[r2SCAN] tetragonal As3Sc2Y (space group I4/mmm, no. 139): unit cell volume = 264.7 Å³, number of atoms in the cell = 12
[r2SCAN] monoclinic CuFeKS2 (space group Cm, no. 8): unit cell volume = 776.8 Å³, number of formula units Z = 8